r2SCAN predicts that In3GaAl2N6 (P3m1) has a CBM effective mass of 0.14 m_e.
r2SCAN predicts that Dy2O2Te (I4/mmm) has a CBM effective mass of 1.70 m_e.
r2SCAN predicts that Cs2TiNb6O18 (P-3m1) has a CBM effective mass of 1.40 m_e.
PBEsol predicts that calcium squarate (I41/amd) has a CBM effective mass of 2.16 m_e.
PBEsol predicts that Li4BaAs2 (R-3m) has a CBM effective mass of 0.39 m_e.
r²SCAN+rVV10 predicts that BaIn2B2O7 (Cmcm) has a CBM effective mass of 0.44 m_e.
r2SCAN predicts that La2ZnTi2O8 (P-4m2) has a CBM effective mass of 0.94 m_e.
PBEsol gives Sr2Br3Cl (P-4m2) a CBM effective mass of 0.32 m_e.
LDA predicts that Cs4SnO4 (C2/m) has a CBM effective mass of 0.37 m_e.
GLLB-SC predicts that CaTiPb2O6 (P4mm) (+1.5% biaxial strain parallel to (001)) has a CBM effective mass of 0.38 m_e.
r²SCAN+rVV10 predicts that C4H10Cl2GaN (P21/c) has a CBM effective mass of 0.78 m_e.
r²SCAN+rVV10 gives KCmSiS4 (P21) a CBM effective mass of 18.00 m_e.
r²SCAN+rVV10 predicts that C14H10N2O4PtS4 (P-1) has a CBM effective mass of 1.40 m_e.
r²SCAN+rVV10 gives LaBiCl6 (C2/m) a CBM effective mass of 2.40 m_e.
r2SCAN gives Li6HO(PO4) (F-43m) a CBM effective mass of 1.20 m_e.
LDA predicts that a sheet of cadmium(II) bromide (R-3m) (layer count 1) has a CBM effective mass of 0.34 m_e.
r²SCAN+U+rVV10 predicts that V3OF11 (P1) has a CBM effective mass of 11.00 m_e.
r2SCAN gives RbLuP2S6 (P-1) a CBM effective mass of 1.60 m_e.
BEEF-vdW gives InAlS3 (C2/m) a CBM effective mass of 0.33 m_e.
r2SCAN predicts that Fr3ThF7 (Cm) has a CBM effective mass of 0.51 m_e.
r2SCAN predicts that ScSi4B18C (C2/m) has a CBM effective mass of 0.84 m_e.
r2SCAN predicts that HfPtSSe3 (Pm) (remark: doubtful) has a CBM effective mass of 0.33 m_e.
PBEsol gives Cs2Na2HgP2 (R-3m) a CBM effective mass of 0.31 m_e.
r²SCAN+D3(BJ) predicts that Te4Sb3AsSe2 (Cm) has a CBM effective mass of 0.51 m_e.
r²SCAN+rVV10 gives GeTiN2O (I4mm) a CBM effective mass of 0.27 m_e.
optB88-vdW predicts that Ag2SI4 (I4/m) has a CBM effective mass of 0.56 m_e.
r2SCAN predicts that BiMgPuO6 (P-31c) has a CBM effective mass of 2.20 m_e.
HSE06 predicts that AgCuIn2Se4 (I-42m) has a CBM effective mass of 0.07 m_e.
vdW-DF2 gives CaAg2Se2 (P-3m1) a CBM effective mass of 0.08 m_e.
r2SCAN gives HfFeRhAl (F-43m) a CBM effective mass of 0.93 m_e.
TASK predicts that chlorine (Cmce) (pressurized to 3 GPa) (remark: doubtful) has a CBM effective mass of 5.84 m_e.
r2SCAN gives Nd2Ti2O5S2 (I4/mmm) a CBM effective mass of 0.93 m_e.